First-principles data

r2SCAN, at 0 K, by one route gives Ba4Bi2O (I4mm) a P_sp of 9.9 μC/cm².
r2SCAN+rVV10 gives CaGeTe₂ (Pm) a P_sp of 36.0 μC/cm², a switching energy barrier ΔE (upper limit) of 36.0 meV per atom, a polar well depth ΔE per atom (upper bound) of 36.0 meV per atom, an upper bound on the theoretical polarization switching field of 9.7 MV/cm and an energy difference ΔE (non-polar reference minus polar structure) of 36.0 meV per atom.
DFT-r2SCAN predicts that SrZnOS (strontium zinc oxysulfide) (Cmc2₁) has a P_sp of 39.9 μC/cm², a switching energy barrier ΔE (upper limit) of 116 meV per atom, a polar well depth ΔE per atom (upper bound) of 116 meV per atom, an upper bound on the theoretical polarization switching field of 38.1 MV/cm and an energy difference ΔE (non-polar reference minus polar structure) of 116 meV per atom.